ScAlGaN3 (C2/c) / PET-MAD-S 1.6 (machine-learned potential) / unit cell volume 232.3 Å³ / number of formula units Z 4
NiAuIn4 (P4/mmm) / vdW-DF-cx / conventional cell volume (6 atoms) 129.0 Å³
niobium(IV) sulfide (P63/mmc) / r2SCAN+D3(BJ) / cell volume 229.0 Å³ / number of atoms in the cell 12
rhombohedral PrZnPO / DFT (r2SCAN) / cell volume V (hexagonal axes, 24 atoms) 435.4 Å³ / volume per atom 18.14 Å³